At the DFT (PBE) level, YInGa4N6 (Cm, no. 8) shows a cell volume V (Z = 2) of 319.5 Å³ and a volume per atom of 13.31 Å³.